Calculations on MoSe2 monolayer/Zn(10-10) with r2SCAN+rVV10 yield a sheet-induced vacuum level shift of 0.122 eV.